Simulation summary

Calculations on Ba2Cu2PtO6 (Cm) with r2SCAN+U yield a magnetic moment per formula unit of 0.00 μB. Calculations on CoPt (C2/m) with r2SCAN yield a magnetic moment per formula unit of 2.4 μB. Calculations on yttrium disulfide (P21/c) with r2SCAN yield a magnetic moment per formula unit of 0.00 μB. With r2SCAN, we obtain for TaNb2Pd (Cmmm) a magnetic moment per formula unit of 0.00 μB. Calculations on BaTh2P2Se2 (I-4) with r2SCAN+rVV10 yield a magnetic moment per formula unit of 0.00 μB. With PBE, we obtain for Cs3AuSe2 (R-3c) a magnetic moment per formula unit of 0.00 μB. Calculations on BiGaO3 (R3c) with r2SCAN yield a magnetic moment per formula unit of 0.00 μB. Calculations on CdMn5Al4As4Se6 (Pm) with r2SCAN yield a magnetic moment per formula unit of 0.00 μB.